[r2SCAN with HSE06 band edges] CaGeO3 perovskite in Pnma, fluorine dopant on an oxygen site (F_{O}), 4c site (0.49, 0.25, 0.57), most favorable growth conditions for this defect: formation energy with Fermi level in mid gap = -0.17 eV
[HSE06] LiMg6InS8 in Fm-3m: computed band gap with spin-orbit coupling = 2.88 eV
[r2SCAN] AuIn2Li8 in R-3m: unscreened plasma energy of free electrons = 5.07 eV, least unscreened plasma energy over polarisations = 4.17 eV, lowest plasmon = 2.90 eV, width of clear window above plasmon = 0.00 eV, plasmonic quality −ε1/ε2 at 633 nm = 2.1, sunlight absorbed by an opaque piece = 25 %
[the study of adsorption in HSE06 (starting from r2SCAN's structures)] Pd7Se2 (10-4) surface in P21/c: adsorption energy of O by HSE06 = 2.17 eV